1. Sc₂In₈O₁₁ in I4/m, temperature: 900, bands: hse06, carriers: electrons, doping: 19: r²SCAN's bands fitted to HSE06's (with spin-orbit coupling) Eg used (HSE06+SOC) 2.47 eV
2. GaGeO2N in C2/m, temperature: 300, bands: hse06, carriers: electrons, doping: 19: r²SCAN's bands fitted to HSE06's (with spin-orbit coupling) Eg used (HSE06+SOC) 3.73 eV
3. Cu₄TiSe₄ in P-43m, temperature: 300, bands: hse06, carriers: electrons, doping: 19: r²SCAN's bands fitted to HSE06's (with spin-orbit coupling) Eg used (HSE06+SOC) 2.14 eV
4. Ag₂BeSiTe₄ in I-4: r²SCAN's bands fitted to HSE06's (with spin-orbit coupling) Eg used (HSE06+SOC) 1.60 eV